Simulation summary

r²SCAN predicts that AlLaSi$_2$ (P$\bar{3}$m1) has a volume of the unit cell of 173.9 Å³, a number of formula units Z of 2 and a volume per atom of 21.74 Å³. r²SCAN gives Ta2Ir5RuGe4 (I4/mmm) a volume of the unit cell of 350.8 Å³ and a number of formula units Z of 2.